B32 lithium aluminide by PET-MAD-S 1.6 (machine-learned potential) -> unit cell volume (Z = 8) 254.3 Å³, volume per atom 15.89 Å³
kesterite Ag2ZnSnTe4 by PBEsol -> volume of the conventional unit cell (16 atoms) 498.5 Å³, volume per atom 31.15 Å³
Gd(NO3)(OH)2 [P2_1, No. 4] by LDA -> unit cell volume (Z = 2) 166.3 Å³
ScB5N6 [P3m1, No. 156] by PBE+D3(BJ) -> volume of the unit cell (Z = 1) 126.1 Å³
TiSn2S4Te2 [Cm, No. 8] by r2SCAN+D3(BJ) -> cell volume V 475.9 Å³, number of formula units Z 2, volume per atom 26.44 Å³
SmCrO3 (samarium chromite) [Pnma, No. 62] by HSE06+D3 -> conventional cell volume 219.6 Å³, number of atoms in the cell 20
Ti3NiPd2Ge2Si [Amm2] by r²SCAN -> conventional cell volume (Z = 2) 263.6 Å³
LiThGe [I4/mmm, No. 139] by r²SCAN -> conventional cell volume 281.0 Å³, number of atoms in the cell 12, volume per atom 23.42 Å³
Li2MgSi [F-43m, No. 216] by revTPSS -> unit-cell volume 257.6 Å³, number of formula units Z 4
BaTh2P3 [P63/mmc] by r2SCAN+rVV10 -> volume of the unit cell (12 atoms) 334.2 Å³, volume per atom 27.85 Å³
SrAg4 [Fmmm, No. 69] by PBEsol -> volume of the conventional unit cell (Z = 4) 446.9 Å³, volume per atom 22.34 Å³
Pd3Bi [Pmma, No. 51] by PBEsol -> unit cell volume 269.7 Å³, number of formula units Z 4, volume per atom 16.86 Å³